Simulation summary

At the r²SCAN level, Ir3Zn8 in C2/m shows an electronic DOS at the Fermi energy of 0.24 per eV per atom.
At the r²SCAN level, Ca5Rh3 in P63/mcm shows an electronic DOS at the Fermi energy of 0.44 per eV per atom.
According to r²SCAN+rVV10, Mg7Bi3N2 in Cmmm has an electronic DOS at the Fermi energy of 0.31 per eV per atom.
At the r²SCAN+rVV10 level, AgAuSbTe3 in P21/m shows an electronic DOS at the Fermi energy of 0.38 per eV per atom.
According to r²SCAN, Sr2IrPdIn4 in Amm2 has an electronic DOS at the Fermi energy of 0.42 per eV per atom.
According to r²SCAN, RhIr2Ga3 in P4/mmm has an electronic DOS at the Fermi energy of 0.27 per eV per atom.
According to r²SCAN+rVV10, CaAgBi in Pnma has an electronic DOS at the Fermi energy of 0.004 per eV per atom.
According to r²SCAN, Ta3Nb4Zn in P4/mmm has an electronic DOS at the Fermi energy of 1.14 per eV per atom.
At the r²SCAN level, Sc3CoBi in P21/m shows an electronic DOS at the Fermi energy of 0.64 per eV per atom.
At the r²SCAN level, In2Ga in C2/m shows an electronic DOS at the Fermi energy of 0.38 per eV per atom.
According to r²SCAN, MgNiIr4Ga2 in P4/mmm has an electronic DOS at the Fermi energy of 0.32 per eV per atom.
At the r²SCAN level, NbPtSi in P-62m shows an electronic DOS at the Fermi energy of 0.59 per eV per atom.
At the r²SCAN+rVV10 level, Sr4PtI4 in C2/m shows an electronic DOS at the Fermi energy of 0.21 per eV per atom.
At the r²SCAN level, ThMn12-type YFe12 shows an electronic DOS at the Fermi energy of 0.63 per eV per atom.
At the r²SCAN level, Hf2V3Ru in R-3m shows an electronic DOS at the Fermi energy of 0.78 per eV per atom.
At the r²SCAN level, V2FeCo2 in Cmc21 shows an electronic DOS at the Fermi energy of 0.61 per eV per atom.